Task: estimate the r²SCAN+rVV10 result for AuTl2LiTe2 in Ibam, #72.
Answer: mean Bader basin volume (Li) 3.9 Å³, mean Bader basin volume (Tl) 32.2 Å³, mean Bader basin volume (Au) 24.0 Å³ and mean Bader basin volume (Te) 38.3 Å³

Task: estimate the PBEsol result for ordered CuInSe0.5S0.5Te in C2, #5.
Answer: volume 26 Å³/atom

Task: estimate the HSE06 result for Rb2TeCl4Br2 in I4/mmm, #139.
Answer: mean electron effective mass 0.56 m_e

Q: What does r²SCAN+U give for TiHfMnO6 in P4_2nm, #102?
A: The energy above hull is 58 meV/atom, the density is 6.48 g/cm³ and the formation energy with spin-orbit coupling is -2.953 eV/atom.

Task: estimate the HSE06 result for MnCr3Hf2 in R-3m, #166 (+1.2% [11-20] uniaxial strain).
Answer: density of states within about 0.2 eV of the Fermi level 0.402 states/eV per atom, energy relative to the unstrained cell 0.673 meV/atom and uniaxial stress, positive in tension 1.557 GPa

Q: What does isotropic Eliashberg theory in r²SCAN give for Hf3TiNbN5 in Cm?
A: The superconducting temperature by isotropic Eliashberg theory in r2SCAN is 10.1 K.

Q: What does r2SCAN give for SnPd2Y in P6_3/mmc, #194?
A: The permittivity at 633 nm (ε1) is -5.5 and the permittivity at 633 nm (ε2) is 5.5.

Task: estimate the r²SCAN+rVV10 result for C18H15CrNO3 in P-1.
Answer: calculated band gap 3.1 eV

Q: What does r²SCAN+U give for Mn3Zn2O8 in P6_3mc, #186?
A: The net magnetic moment is 0.7 μB/atom.

Task: estimate the r²SCAN+rVV10 with HSE06 band edges result for a TaB2(10-11)/CdF2(110) Schottky contact (remark: this method failed a lab check: a barrier's change between two metals on one substrate).
Answer: electron barrier 0.602 eV and hole barrier 4.62 eV

Q: What does r2SCAN give for Mg4B6O12S in I-43m, #217 (remark: signs depend on the cell's orientation)?
A: The electrons' part of the Pockels coefficient (r41) is -0.46 pm/V.

Q: What does HSE06 give for PbK2As2O7 in R32, #155?
A: The calculated band gap is 4.5 eV.

Task: estimate the r²SCAN+U result for Sr16Mn8O29 in P1.
Answer: electron mass (along [111]) 0.86 m_e and electron mass (at 17° from a) 22 m_e

Q: What does r2SCAN give for Ta14Zn3S24 in P1, #1?
A: The states at the Fermi level is 0.046 per eV per atom.

Task: estimate the r2SCAN result for AuMn5 in Cmmm, #65.
Answer: bulk modulus 88 GPa

Task: estimate the r2SCAN result for LaH3 in Fm-3m.
Answer: nearest neighbours (H–H) 2.41 Å and nearest neighbours (La–H) 2.41 Å